Calculated properties

| Compound | Space group | Method | Remark | Magnetic moment [μB/formula unit] |
|---|---|---|---|---|
| TaVC2 | P63/mmc | r2SCAN | - | 0.00 |
| RbScO$_{2}$ | P6$_{3}$/mmc, hexagonal | r2SCAN+rVV10 | - | 0.00 |
| CsBr$_{2}$F | P2$_{1}$/m, monoclinic | r2SCAN+rVV10 | - | 0.00 |
| Hg$_{4}$CdSe$_{5}$ | I$\bar{4}$m2, tetragonal | HSE06+D3 | - | 0.00 |
| Ag$_{3}$SbS$_{4}$ | Pmn2$_{1}$, orthorhombic | r2SCANh | - | 0.00 |
| NiMo6Te8 | P-1 | r2SCAN | - | 0.00 |
| antiperovskite Co$_{3}$CuN | - | TASK | - | 5.07 |
| monoclinic ZrO$_{2}$ | P2$_{1}$/c, monoclinic | r2SCAN | - | 0.00 |
| InTe$_{3}$ | Cmcm, orthorhombic | r2SCAN+rVV10 | - | 0.00 |
| ZrV$_{3}$Rh$_{6}$ | P2$_{1}$/m, monoclinic | r2SCAN | - | 2.27 |
| YCu2O4 | C2/c | r2SCAN+U | - | 0.00 |
| CoRh$_{6}$Ga$_{5}$ | Immm, orthorhombic | r2SCAN | - | 2.60 |
| Sr$_{4}$Ca$_{2}$V$_{5}$MoO$_{18}$ | P4/mmm, tetragonal | r2SCAN | the magnetic order is undecided | 2.38 |
| HgF$_{3}$ | Cmmm, orthorhombic | r2SCAN | - | 0.00 |
| Ti$_{3}$Cr$_{5}$ | Im$\bar{3}$m, cubic | PBEsol | doubtful; another spin order may be lower | 2.25 |
| Ba$_{6}$Pb$_{2}$AsH | Fm$\bar{3}$m, cubic | r2SCAN+rVV10 | - | 0.00 |
| IrCo4Ni | P3m1 | LDA | another spin order may be lower | 6.57 |
| BaLaTe$_{2}$ | R$\bar{3}$m, rhombohedral | r2SCAN+rVV10 | - | 0.00 |
| Zr$_{3}$TaWN$_{3}$ | P4/nmm, tetragonal | r2SCAN | - | 0.00 |
| MnCo3Ga4 | P4/mmm | HISS | - | 8.75 |
| UPd2Al3 | P6/mmm | r2SCAN | - | 0.00 |
| Ni$_{2}$TiTe$_{3}$ | P2$_{1}$/m, monoclinic | r2SCAN+rVV10 | the magnetic order is undecided | 0.00 |
| VMoSSe3 | P3m1 | HSE06+D3(BJ) | another spin order may be lower | 1.00 |
| NaSbBr4 | Pnna | r2SCAN+rVV10 | - | 0.00 |
| KBa$_{5}$Po(BO$_{3}$)$_{3}$ | P6$_{3}$mc, hexagonal | HSE06 | - | 0.00 |
| V$_{2}$C | P$\bar{3}$m1, trigonal | r2SCAN | - | 0.00 |
| Mn$_{2}$HgPb | P4/mmm, tetragonal | r2SCAN | not the ground state | 8.58 |
| LaBiS | P4/nmm, tetragonal | r2SCAN | - | 0.00 |
| CdBe$_{2}$Se$_{3}$ | Fdd2, orthorhombic | r2SCAN+rVV10 | - | 0.00 |
| Ag$_{5}$GeVO$_{7}$ | P2$_{1}$, monoclinic | r2SCAN | - | 0.00 |
| Ga3AlN4 | Pmn21 | HSE06 | - | 0.00 |
| Be$_{2}$SeS | P$\bar{4}$m2, tetragonal | HSE06 | - | 0.00 |